First-principles data

According to PBEsol+U, CaEuGe6PdPt in Amm2 (remark: doubtful: it includes the strain energy of another functional's geometry) has a Eu2PdPtGe6–Ca2PdPtGe6 mixing energy (Amm2 endmembers as reference) of -0.028 meV atom⁻¹.